Calculated properties

When C15 PrFe₂ (Fd3̄m, no. 227) is calculated with DFT-r2SCAN, the σ_abs/V for a small spherical nanoparticle in water at λ = 400–700 nm is 14 μm²/μm³ and the σ_abs/V for a small spherical nanoparticle in water at λ = 700–1350 nm is 4.0 μm²/μm³.

We ran DFT-r2SCAN on tetragonal Cu1 La2 P4 Pt3 (P4̄m2, no. 115) and found that its σ_abs/V for a small spherical nanoparticle in water at λ = 400–700 nm is 14 μm²/μm³ and its σ_abs/V for a small spherical nanoparticle in water at λ = 700–1350 nm is 7.5 μm²/μm³.

We ran DFT-r2SCAN on orthorhombic Ba7 Na3 Pt2 (Cmmm, no. 65) and found that its σ_abs/V for a small spherical nanoparticle in water at λ = 400–700 nm is 48 μm²/μm³ and its σ_abs/V for a small spherical nanoparticle in water at λ = 700–1350 nm is 9.4 μm²/μm³.

We ran DFT-r2SCAN on orthorhombic Au2 Cu4 Ga1 (Cmmm, no. 65) and found that its σ_abs/V for a small spherical nanoparticle in water at λ = 400–700 nm is 21 μm²/μm³ and its σ_abs/V for a small spherical nanoparticle in water at λ = 700–1350 nm is 2.7 μm²/μm³.

When cubic Bi3 Sn1 Y4 (Pm3̄m, no. 221) is calculated with r2SCAN+rVV10, the σ_abs/V for a small spherical nanoparticle in water at λ = 400–700 nm is 13 μm²/μm³ and the σ_abs/V for a small spherical nanoparticle in water at λ = 700–1350 nm is 9.1 μm²/μm³.

We ran DFT-r2SCAN on tetragonal Pd4 Pt4 Rh1 (I4/mmm, no. 139) and found that its σ_abs/V for a small spherical nanoparticle in water at λ = 400–700 nm is 12 μm²/μm³ and its σ_abs/V for a small spherical nanoparticle in water at λ = 700–1350 nm is 2.3 μm²/μm³.

We ran DFT-r2SCAN on tetragonal As1 Sc2 Se1 (P4/mmm, no. 123) and found that its σ_abs/V for a small spherical nanoparticle in water at λ = 400–700 nm is 13 μm²/μm³ and its σ_abs/V for a small spherical nanoparticle in water at λ = 700–1350 nm is 17 μm²/μm³.

We ran DFT-r2SCAN on orthorhombic Au1 Ge1 Sc1 (Pnma, no. 62) and found that its σ_abs/V for a small spherical nanoparticle in water at λ = 400–700 nm is 11 μm²/μm³ and its σ_abs/V for a small spherical nanoparticle in water at λ = 700–1350 nm is 2.9 μm²/μm³.

When tetragonal Fe1 Mn2 (I4/mmm, no. 139) is calculated with DFT-r2SCAN, the σ_abs/V for a small spherical nanoparticle in water at λ = 400–700 nm is 13 μm²/μm³ and the σ_abs/V for a small spherical nanoparticle in water at λ = 700–1350 nm is 4.3 μm²/μm³.

When monoclinic Ga2 Sr2 Zn3 (C2/m, no. 12) is calculated with DFT-r2SCAN, the σ_abs/V for a small spherical nanoparticle in water at λ = 400–700 nm is 21 μm²/μm³ and the σ_abs/V for a small spherical nanoparticle in water at λ = 700–1350 nm is 5.9 μm²/μm³.

When orthorhombic Pr1 Pt1 (Pnma, no. 62) is calculated with DFT-r2SCAN, the σ_abs/V for a small spherical nanoparticle in water at λ = 400–700 nm is 14 μm²/μm³ and the σ_abs/V for a small spherical nanoparticle in water at λ = 700–1350 nm is 7.9 μm²/μm³.

When hexagonal Ba1 Mg3 Zn1 (P6₃/mmc, no. 194) is calculated with DFT-r2SCAN, the σ_abs/V for a small spherical nanoparticle in water at λ = 400–700 nm is 19 μm²/μm³ and the σ_abs/V for a small spherical nanoparticle in water at λ = 700–1350 nm is 6.0 μm²/μm³.

When Ta4GeP (P4/mcc) is calculated with DFT-r2SCAN, the σ_abs/V for a small spherical nanoparticle in water at λ = 400–700 nm is 11 μm²/μm³ and the σ_abs/V for a small spherical nanoparticle in water at λ = 700–1350 nm is 5.0 μm²/μm³.

We ran DFT-r2SCAN on tetragonal Al1 Co1 V2 (I4/mmm, no. 139) and found that its σ_abs/V for a small spherical nanoparticle in water at λ = 400–700 nm is 9.3 μm²/μm³ and its σ_abs/V for a small spherical nanoparticle in water at λ = 700–1350 nm is 3.8 μm²/μm³.

We ran DFT-r2SCAN on hexagonal Lu3 Rh9 Si2 Sn3 (P6̄2m, no. 189) and found that its σ_abs/V for a small spherical nanoparticle in water at λ = 400–700 nm is 17 μm²/μm³ and its σ_abs/V for a small spherical nanoparticle in water at λ = 700–1350 nm is 4.6 μm²/μm³.

We ran DFT-r2SCAN on tetragonal Mo1 Pt1 Ti2 (P4/mmm, no. 123) and found that its σ_abs/V for a small spherical nanoparticle in water at λ = 400–700 nm is 11 μm²/μm³ and its σ_abs/V for a small spherical nanoparticle in water at λ = 700–1350 nm is 3.2 μm²/μm³.

When monoclinic Au1 F1 Te2 (Cm, no. 8) is calculated with r2SCAN+rVV10, the σ_abs/V for a small spherical nanoparticle in water at λ = 400–700 nm is 14 μm²/μm³ and the σ_abs/V for a small spherical nanoparticle in water at λ = 700–1350 nm is 2.8 μm²/μm³.

We ran DFT-r2SCAN on tetragonal B1 Ca1 Ga2 Rh2 (P4/mmm, no. 123) and found that its σ_abs/V for a small spherical nanoparticle in water at λ = 400–700 nm is 18 μm²/μm³ and its σ_abs/V for a small spherical nanoparticle in water at λ = 700–1350 nm is 6.5 μm²/μm³.

We ran DFT-r2SCAN on orthorhombic Nb5 Zr1 (Cmmm, no. 65) and found that its σ_abs/V for a small spherical nanoparticle in water at λ = 400–700 nm is 15 μm²/μm³ and its σ_abs/V for a small spherical nanoparticle in water at λ = 700–1350 nm is 3.7 μm²/μm³.

We ran DFT-r2SCAN on tetragonal Cu1 La2 Pt3 Sb4 (P4̄m2, no. 115) and found that its σ_abs/V for a small spherical nanoparticle in water at λ = 400–700 nm is 16 μm²/μm³ and its σ_abs/V for a small spherical nanoparticle in water at λ = 700–1350 nm is 7.1 μm²/μm³.

When Sr2PtGe2 (C2/m) is calculated with DFT-r2SCAN, the σ_abs/V for a small spherical nanoparticle in water at λ = 400–700 nm is 22 μm²/μm³ and the σ_abs/V for a small spherical nanoparticle in water at λ = 700–1350 nm is 7.8 μm²/μm³.

We ran DFT-r2SCAN on D019 WCo3 (P63/mmc) and found that its σ_abs/V for a small spherical nanoparticle in water at λ = 400–700 nm is 6.5 μm²/μm³ and its σ_abs/V for a small spherical nanoparticle in water at λ = 700–1350 nm is 2.3 μm²/μm³.

We ran DFT-r2SCAN on hexagonal Ca1 Co2 Ga1 (P6₃/mmc, no. 194) and found that its σ_abs/V for a small spherical nanoparticle in water at λ = 400–700 nm is 22 μm²/μm³ and its σ_abs/V for a small spherical nanoparticle in water at λ = 700–1350 nm is 6.1 μm²/μm³.

When tetragonal Ag1 Ga5 Y1 (P4/mmm, no. 123) is calculated with DFT-r2SCAN, the σ_abs/V for a small spherical nanoparticle in water at λ = 400–700 nm is 12 μm²/μm³ and the σ_abs/V for a small spherical nanoparticle in water at λ = 700–1350 nm is 3.2 μm²/μm³.